DFT results

Task: estimate the DFT-r2SCAN result for Hf₄Se₅Te₃ in Pm, no. 6.
Answer: volume of the unit cell 349.8 Å³ and number of atoms in the cell 12

Q: What does DFT-r2SCAN give for BaKMoO₆Sc in P6₃mc, no. 186?
A: The cell volume V is 288.8 Å³ and the number of formula units Z is 2.

Q: What does DFT-r2SCAN give for Al2Cl3F3 in Fmmm?
A: The conventional cell volume (Z = 4) is 550.4 Å³ and the volume per atom is 17.20 Å³.

Q: What does DFT-r2SCAN give for CoGeMn₂ in Imm2, no. 44?
A: The unit cell volume (8 atoms) is 104.8 Å³.

Q: What does DFT-r2SCAN give for Sc2Ti4Ga3C3 in C2/c?
A: The volume of the conventional unit cell (48 atoms) is 689.3 Å³.

Task: estimate the DFT-PBE result for BiH₂NbO₆ in R-3, no. 148.
Answer: volume of the unit cell (hexagonal axes, 30 atoms) 298.5 Å³ and volume per atom 9.949 Å³

Q: What does DFT-r2SCAN give for F₂O₄PSb in P4/n, no. 85?
A: The unit cell volume (Z = 2) is 260.2 Å³ and the volume per atom is 16.26 Å³.

Q: What does DFT-PBEsol give for BaSrHfSnO6 in F-43m?
A: The unit cell volume (Z = 4) is 555.9 Å³.

Q: What does DFT-r2SCAN give for BBeTa in P6₃/mmc, no. 194?
A: The conventional cell volume is 59.22 Å³ and the number of formula units Z is 2.

Q: What does PET-OMat-S (machine-learned potential) give for Ni₃Pt₃Ti₂ in Pmmm, no. 47?
A: The conventional cell volume is 108.6 Å³ and the number of atoms in the cell is 8.

Task: estimate the AM05 result for Os₂Si₃ in Pbcn, no. 60.
Answer: unit cell volume (40 atoms) 552.4 Å³

Task: estimate the SevenNet-0 (machine-learned potential) result for Al₂Ir₂MgNiZr₃ in Amm2, no. 38.
Answer: volume of the unit cell 316.0 Å³ and number of formula units Z 2

Q: What does MS1 give for B₂V₃ in P4/mbm, no. 127?
A: The unit cell volume is 98.31 Å³, the number of formula units Z is 2 and the volume per atom is 9.831 Å³.

Q: What does SevenNet-l3i5 (machine-learned potential) give for Al₆Ir₂NiRh₃ in Pmmm, no. 47?
A: The conventional cell volume is 161.1 Å³ and the number of atoms in the cell is 12.

Q: What does DFT (LDA) give for InPd in P6₃/mmc, no. 194?
A: The unit cell volume is 76.55 Å³ and the number of formula units Z is 2.

Q: What does DFT-r2SCAN give for C14 Laves phase ThMn2 in P63/mmc?
A: The unit cell volume (Z = 4) is 245.4 Å³.